DFT results

Compound; Symmetry; System; Theory; Remark; Result
cubic BaF2; -; -; r²SCAN; -; "electron DOS effective mass 0.51 m₀; CB effective density of states at 300 K 9.1e+18 cm^-3; splitting between the lowest and second-lowest conduction bands 2.43 eV; m_h 4.7 m₀; effective hole mass for density of states calculations 25 m₀; effective density of states in the valence band at 300 K 3.1e+21 cm^-3"
Ti2AlC; R-3m; -; r²SCAN; -; "one-dimensional rms displacement of Ti atoms at 0 K 0.038 Å; one-dimensional rms displacement of Al atoms at 0 K 0.057 Å; one-dimensional rms displacement of C atoms at 0 K 0.051 Å"
Mo4C3Si; Pmm2; -; MS-PBEl; -; density of states N(E) averaged over approximately E_F ± 0.2 eV 0.339 states/eV per atom
SrDy2S4; Pnma; -; r²SCAN shifted to the HSE06 gap; -; "n_∞ 2.34; high-frequency dielectric constant ε_∞ 5.47; n at 589 nm 2.46; birefringence in the long-wavelength limit 0.053; birefringence value (Δn) at λ = 589 nm 0.065; photon energy at which the direct absorption coefficient reaches 1 μm⁻¹ 3.44 eV"
Ni4Sr3As4; Immm; -; r²SCAN; -; worst-axis ρ_0λ 28.7 ×10⁻¹⁶ Ω m²
amorphous La40O60; -; Ge-for-La substitution (Ge_{La}), averaged over sites; r²SCAN; "the same calculation in HSE06 failed its lab check; a learned potential made the glass"; "(+/0) CTL above the VBM 3.18 eV; acceptor ionization energy (0/-) 1.32 eV; (+/-) CTL above the VBM 2.25 eV"
rhombohedral Ni3C; -; (10-10) in-plane biaxial strain of -1%; PET-OMAD-S (machine-learned potential); -; lowest zone-centre optic mode frequency (negative when imaginary) 138.5 cm^-1
As2SeS2; P21/c; (101) surface, ending in AsSeS over As2S2; r²SCAN+rVV10; -; surface energy σ 0.34 J/m^2
Sn2CaSe3; Immm; -; r²SCAN+rVV10; -; "effective electron mass in the b direction 0.087 m₀; electron effective mass along c 0.43 m₀; m_e* along a 0.60 m₀"
Nb2S9; P-1; interstitial H, in the growth that favours it most; r²SCAN+rVV10 with HSE06 band edges; -; defect formation energy E^f for a mid-gap Fermi level 0.34 eV
rock-salt CeS; -; -; r²SCAN; -; "interband part of Im ε(ω) at a photon energy of 0.5 eV 37; interband part of Im ε(ω) at a photon energy of 0.75 eV 38; interband part of Im ε(ω) at a photon energy of 1 eV 19; interband part of Im ε(ω) at a photon energy of 1.25 eV 14; interband part of Im ε(ω) at a photon energy of 1.5 eV 6.5; interband part of Im ε(ω) at a photon energy of 2 eV 9.3"
β-TeO3; -; vacant O site (Va_{O}); r²SCAN with HSE06 band edges; -; "(2+/+) CTL above the VBM 1.97 eV; (2+/+) CTL below the CBM 0.97 eV; (+/0) CTL above the VBM 2.04 eV; donor ionization energy (+/0) 0.89 eV; acceptor ionization energy (0/-) 2.65 eV; (0/-) CTL below the CBM 0.28 eV"
C5H8N4O6; P-1; -; r²SCAN+rVV10; -; "formation energy relative to the convex hull 311 meV per atom; atomisation energy per atom 4.54 eV atom⁻¹; ρ_calc 1.78 g/cm3"
CuK4Rb13C18O18N18; C2; -; HSE; -; computed band gap 4.94 eV
fcc Fe; Fm-3m; -1% uniaxial strain along [110]; MACE-MPA-0 (machine-learned potential); -; "total energy per atom referenced to zero strain 0.541 meV per atom; axial stress under uniaxial loading (tensile positive) -1.776 GPa"
MgCN2; R-3m; -1% biaxial strain in the (0001) plane; GGA-PBEsol; -; "lowest zone-centre optic mode frequency (negative when imaginary) 262.1 cm^-1; average electronic part of the relative permittivity 3.390; polarization-averaged long-wavelength refractive index 1.841; double refraction (n_e − n_o) 0.549"
NiHfBC; P4/nmm; -; r²SCAN; -; "V_zz at the Hf nucleus -3.16 ×10²¹ V/m²; EFG asymmetry (Hf) 0.00; magnitude of the Hf quadrupole coupling constant 258 MHz; highest Hf NQR frequency 55.2 MHz; V_zz at the Ni nucleus 2.84 ×10²¹ V/m²; EFG asymmetry (Ni) 0.00"
InMoHf2; P4/mmm; under an applied pressure of 4 GPa; HSE; -; average volume per atom 19.5 Å³/atom
Sc2SrS4; Pnma; -; r²SCAN; -; "B/G ratio 1.75; speed of sound (longitudinal) 6.30 km s⁻¹; transverse acoustic velocity 3.59 km s⁻¹; average sound velocity 3.99 km s⁻¹; Debye temperature 426 K; minimum phonon thermal conductivity 0.96 W/m·K"
amorphous 71SiO2–19.4P2O5–9.7K2O (mol%); -; -; r²SCAN+rVV10; "a learned potential made the glass; the cells have voids"; "Born effective charge averaged over K atoms 1.20 e; Born effective charge averaged over O atoms -1.54 e; Born effective charge averaged over P atoms 3.30 e; Born effective charge averaged over Si atoms 3.24 e"
Sc3S4(0001) surface; R-3m; -; r²SCAN; -; surface energy σ 0.03 J/m^2
Al2Au4Sr3; C2/m; -; r²SCAN; -; "wavelength of the reflectance dip 490 nm; R at the reflectance dip 51 %"
HfGeTe4; Cmc2_1; -; r²SCAN with spin–orbit coupling; The undoped crystal's own electrons and holes change the coefficient by 10 μV/K or more up to 10¹⁸ per cm³ at 600 K and up to 10¹⁹ at 900 K, and the second set's often at heavier doping and lower temperature too. Those values hang on the gap, and on giving electrons and holes the same relaxation time. r2SCAN usually makes a gap too narrow. HSE06 gives these bands a gap of 0.64 eV; Seebeck coefficient S of the undoped material at 600 K -18 uV/K
Ti4ScB6C2; R-3m; -; r²SCAN; -; magnetic moment per atom 0.00 Bohr magnetons per atom